Within the study of a defect in HSE06 (with r2SCAN's lattice and size correction), strontium on the barium site (SrBa) in BaSrTi₂O₆ (I4mm) is found to have a defect's donor level by HSE06, below the conduction-band bottom of 2.88 eV and a defect's deepest level by HSE06, from the nearer band edge of 0.51 eV.

Within the study of a defect in HSE06 (with r2SCAN's lattice and size correction), interstitial H in ZnBe3Te4 (Pmn21) is found to have a defect's donor level by HSE06, below the conduction-band bottom of 1.85 eV, a defect's acceptor level by HSE06, above the valence-band top of 0.73 eV, a defect's deepest level by HSE06, from the nearer band edge of 0.73 eV and a formation energy of interstitial H⁺ at the valence-band top, from H2 gas, by HSE06 of 1.46 eV.

Within the study of a defect in HSE06 (with r2SCAN's lattice and size correction), cesium-site barium (BaCs) in Cs₃K₂Sr₂Ta₂O₈F₃ (C2/m) is found to have a defect's donor level by HSE06, below the conduction-band bottom of 0.23 eV and a defect's deepest level by HSE06, from the nearer band edge of 0.23 eV.

Copper on the molybdenum site (CuMo) in I-phase Cu₂MoS₄ was studied in the study of a defect in HSE06 (in r2SCAN+rVV10's lattice), where its defect's donor level by HSE06, below the conduction-band bottom equals 1.78 eV, its defect's acceptor level by HSE06, above the valence-band top equals 1.22 eV and its defect's deepest level by HSE06, from the nearer band edge equals 0.77 eV.

Within the study of a defect in HSE06 (with r2SCAN's lattice and size correction), yttrium-site tin (SnY) in monoclinic Y₂MoO₆ is found to have a defect's donor level by HSE06, below the conduction-band bottom of 0.68 eV and a defect's deepest level by HSE06, from the nearer band edge of 0.68 eV.

Se vacancy in LiCuCdSiSe4 (I-4) was studied in the study of a defect in HSE06 (with r2SCAN+rVV10's lattice and size correction), where its defect's donor level by HSE06, below the conduction-band bottom equals 2.04 eV, its defect's acceptor level by HSE06, above the valence-band top equals 2.21 eV and its distance of the anion vacancy's deepest level from a band edge, by HSE06 equals 0.47 eV.

Within the study of a defect in HSE06 (with r2SCAN's lattice and size correction), interstitial H in YCu2ScTe2Se2 (P3m1) is found to have a defect's donor level by HSE06, below the conduction-band bottom of 1.14 eV, a defect's acceptor level by HSE06, above the valence-band top of 0.25 eV, a defect's deepest level by HSE06, from the nearer band edge of 0.25 eV and a formation energy of interstitial H⁺ at the valence-band top, from H2 gas, by HSE06 of 1.48 eV.

Within the study of a defect in HSE06 (with r2SCAN's lattice and size correction), Ta on Ti's site in Ti9SnO20 (C2/m) is found to have a defect's donor level by HSE06, below the conduction-band bottom of 0.37 eV and a defect's deepest level by HSE06, from the nearer band edge of 0.37 eV.